Simulation summary

With hybrid DFT (HSE06), we obtain for Ga2MgO4 (R3m) an ε_∞ of 3.42, a refr. index of 1.85, a birefringence Δn of 0.036, a sub-bandgap reflectance of 0.089 and an electronic polarizability volume of 7.64 Å³ per formula unit. Measurements on Ga2MgO4 (spinel, Fd-3m) find a refractive index of 1.88 (single crystal, at 600 nm, ellipsometry).
Calculations on AlTe (P63/mmc) with r2SCAN and r2SCAN+rVV10 yield an ε_∞ of 7.07, an ε_ionic of 1.42, a refr. index of 2.66, a birefringence Δn of 0.363, a sub-bandgap reflectance of 0.205 and an electronic polarizability volume of 10.0 Å³ per formula unit.
Calculations on SnZrS3 (Pnma) with hybrid DFT (HSE06) yield an ε_∞ of 7.93, a refr. index of 2.82, a birefringence Δn of 0.221, a sub-bandgap reflectance of 0.227 and an electronic polarizability volume of 20.0 Å³ per formula unit.
Calculations on W2Ag2O7 (P-1) with DFT (r2SCAN) yield an ε_∞ of 5.01, an ε_ionic of 9.09, a refr. index of 2.24, a birefringence Δn of 0.194, a sub-bandgap reflectance of 0.146 and an electronic polarizability volume of 20.5 Å³ per formula unit.
With DFT (r2SCAN), we obtain for V2O5 (Fdd2) an ε_∞ of 3.12, an ε_ionic of 2.62, a refr. index of 1.77, a birefringence Δn of 0.298, a sub-bandgap reflectance of 0.077 and an electronic polarizability volume of 13.8 Å³ per formula unit. When V2O5 (Pmmn) is measured, the electronic permittivity is 4 and the refractive index is 2.42.
With r2SCAN+U+rVV10 and HSE06, we obtain for NH4Ni(HCO2)Cl2 (C2/c) an ε_∞ of 2.77, an ε_ionic of 2.65, a refr. index of 1.66, a birefringence Δn of 0.170, a sub-bandgap reflectance of 0.062 and an electronic polarizability volume of 12.0 Å³ per formula unit.
Calculations on GaCa6N5 (P6_3/mcm) with DFT (r2SCAN) yield an ε_∞ of 5.12, an ε_ionic of 9.15, a refr. index of 2.26, a birefringence Δn of 0.118, a sub-bandgap reflectance of 0.150 and an electronic polarizability volume of 28.7 Å³ per formula unit.
Calculations on Sr2Sn(OH)8 (P21/c) with hybrid DFT (HSE06) yield an ε_∞ of 2.69, a refr. index of 1.64, a birefringence Δn of 0.019, a sub-bandgap reflectance of 0.059 and an electronic polarizability volume of 16.1 Å³ per formula unit.
Calculations on ferroelectric Nb2Bi2SrO9 with hybrid DFT (HSE06) yield an ε_∞ of 5.09, a refr. index of 2.26, a birefringence Δn of 0.024, a sub-bandgap reflectance of 0.149 and an electronic polarizability volume of 26.8 Å³ per formula unit.
With r2SCAN+U and HSE06, we obtain for Fe3Sr3SbSi2O14 (P321) an ε_∞ of 3.33, a refr. index of 1.82, a birefringence Δn of 0.043, a sub-bandgap reflectance of 0.085, an electronic polarizability volume of 32.4 Å³ per formula unit and a frequency of the highest polar LO mode of 1016 cm^-1.
With HSE06, on the structure from r2SCAN+U, we obtain for perovskite MnNaF3 an ε_∞ of 2.11.
Calculations on Sn5P6O24 (R-3) with DFT (r2SCAN) (remark: has imaginary modes) yield an ε_∞ of 2.93, a refr. index of 1.71, a birefringence Δn of 0.030, a sub-bandgap reflectance of 0.069, an electronic polarizability volume of 43.8 Å³ per formula unit and a frequency of the highest polar LO mode of 1250 cm^-1.
Calculations on ScFe2BiO6 (R3) with r2SCAN+U and HSE06 yield an ε_∞ of 5.82, an ε_ionic of 25.1, a refr. index of 2.41, a birefringence Δn of 0.099, a sub-bandgap reflectance of 0.171 and an electronic polarizability volume of 17.2 Å³ per formula unit.
Calculations on Al2EuCl8 (P2/c) with r2SCAN+rVV10 and HSE06 yield an ε_∞ of 2.66, an ε_ionic of 1.95, a refr. index of 1.63, a birefringence Δn of 0.065, a sub-bandgap reflectance of 0.057 and an electronic polarizability volume of 25.1 Å³ per formula unit.
Calculations on CsLi2N3H6 (Cmcm) with r2SCAN and r2SCAN+rVV10 (remark: has imaginary modes) yield an ε_∞ of 2.78, a refr. index of 1.67, a birefringence Δn of 0.114, a sub-bandgap reflectance of 0.062, an electronic polarizability volume of 11.3 Å³ per formula unit and a frequency of the highest polar LO mode of 3497 cm^-1.
Calculations on Fe2Sr3O5Br2 (I4/mmm) with r2SCAN+U+rVV10 and HSE06 yield an ε_∞ of 4.23, an ε_ionic of 12.1, a refr. index of 2.06, a birefringence Δn of 0.071, a sub-bandgap reflectance of 0.119 and an electronic polarizability volume of 24.5 Å³ per formula unit.
With r2SCAN and r2SCAN+rVV10, we obtain for Ba3P4 (Fdd2) an ε_∞ of 8.53, an ε_ionic of 7.73, a refr. index of 2.92, a birefringence Δn of 0.370, a sub-bandgap reflectance of 0.240 and an electronic polarizability volume of 35.6 Å³ per formula unit.
Calculations on double perovskite TiMgNd2O6 with hybrid DFT (HSE06) yield an ε_∞ of 4.38, a refr. index of 2.09, a birefringence Δn of 0.040, a sub-bandgap reflectance of 0.125 and an electronic polarizability volume of 15.1 Å³ per formula unit.
With hybrid DFT (HSE06), we obtain for CrON (C2/m) an ε_∞ of 12.3, a refr. index of 3.51, a birefringence Δn of 0.517, a sub-bandgap reflectance of 0.310 and an electronic polarizability volume of 4.75 Å³ per formula unit.
Calculations on RhKRb2F6 (Fm-3m) with DFT (r2SCAN) (remark: has imaginary modes) yield an ε_∞ of 2.25, a refr. index of 1.50, a birefringence Δn of 0.000, a sub-bandgap reflectance of 0.040, an electronic polarizability volume of 12.4 Å³ per formula unit and a frequency of the highest polar LO mode of 579 cm^-1.
Calculations on ZnBaOSe (Cmcm) with DFT (r2SCAN) yield an ε_∞ of 5.17, an ε_ionic of 13.8, a refr. index of 2.27, a birefringence Δn of 0.193, a sub-bandgap reflectance of 0.151 and an electronic polarizability volume of 11.6 Å³ per formula unit.
Calculations on NaHf2As3O12 (R-3c) with hybrid DFT (HSE06) yield an ε_∞ of 2.80, a refr. index of 1.67, a birefringence Δn of 0.018, a sub-bandgap reflectance of 0.063 and an electronic polarizability volume of 24.9 Å³ per formula unit.
Calculations on SrCaSb (I4/mmm) with r2SCAN and r2SCAN+rVV10 yield an ε_∞ of 11.9, an ε_ionic of 7.32, a refr. index of 3.45, a birefringence Δn of 0.152, a sub-bandgap reflectance of 0.303 and an electronic polarizability volume of 19.1 Å³ per formula unit.
Calculations on Ni3B7O13I (F-43c) with r2SCAN+U and HSE06 yield an ε_∞ of 3.78, an ε_ionic of 19.7, a refr. index of 1.94, a birefringence Δn of 0.000, a sub-bandgap reflectance of 0.103 and an electronic polarizability volume of 25.1 Å³ per formula unit.